DFT results

When PaVO4 (Cmmm) is calculated with r2SCAN meta-GGA, the hull distance is 130 meV/atom, the cohesive energy is 6.98 eV atom⁻¹, the D_calc is 7.46 g/cc and the heat of formation with spin-orbit effects included is -3.259 eV atom⁻¹.
When CrPaSiO6 (P-31c) is calculated with r²SCAN+U, the hull distance is 321 meV/atom, the D_calc is 7.08 g/cc and the heat of formation with spin-orbit effects included is -2.934 eV atom⁻¹.
We ran r²SCAN+rVV10 on K2CuP3S9 (P21/c) and found that its hull distance is 0.0 meV/atom, its cohesive energy is 3.60 eV atom⁻¹ and its D_calc is 2.35 g/cc.
We ran r²SCAN+rVV10 on LiBaYTe3 (Cmcm) and found that its hull distance is 0.0 meV/atom, its cohesive energy is 4.36 eV atom⁻¹, its D_calc is 5.33 g/cc and its heat of formation with spin-orbit effects included is -1.739 eV atom⁻¹.
We ran r²SCAN+rVV10 on Cs2SrHg2I6 (C2/m) and found that its hull distance is 71 meV/atom, its cohesive energy is 2.48 eV atom⁻¹, its D_calc is 4.95 g/cc and its heat of formation with spin-orbit effects included is -1.224 eV atom⁻¹.
When cadmium phosphorus triselenide (Cd2P2Se6) (C2/m) is calculated with r²SCAN+rVV10, the hull distance is 0.0 meV/atom, the cohesive energy is 3.01 eV atom⁻¹ and the D_calc is 5.01 g/cc. As measured, Cd2P2Se6 (rhombohedral, R-3) has a density of 5.03 g/cm³ (experimental density).
When Li2CdGeF8 (Cmmm) is calculated with r2SCAN meta-GGA, the hull distance is 68 meV/atom, the cohesive energy is 4.04 eV atom⁻¹ and the D_calc is 4.19 g/cc.
We ran r²SCAN+U on K2FeP2O6 (C2/m) and found that its hull distance is 29 meV/atom and its D_calc is 3.30 g/cc.
When Tl3Sc2PuSe6 (C2/m) is calculated with r²SCAN+rVV10, the hull distance is 8 meV/atom, the cohesive energy is 4.38 eV atom⁻¹, the D_calc is 7.28 g/cc and the heat of formation with spin-orbit effects included is -1.386 eV atom⁻¹.
We ran r2SCAN meta-GGA on LiCuThSe3 (Cmcm) and found that its hull distance is 38 meV/atom, its cohesive energy is 4.56 eV atom⁻¹, its D_calc is 6.19 g/cc and its heat of formation with spin-orbit effects included is -1.391 eV atom⁻¹.
We ran r2SCAN meta-GGA on Ag2Rh2TiS6 (C2/m) and found that its hull distance is 64 meV/atom, its cohesive energy is 4.23 eV atom⁻¹ and its D_calc is 5.33 g/cc.
When K2Zn6O7 (P42/mnm) is calculated with r2SCAN meta-GGA, the hull distance is 6 meV/atom, the cohesive energy is 3.63 eV atom⁻¹ and the D_calc is 4.98 g/cc.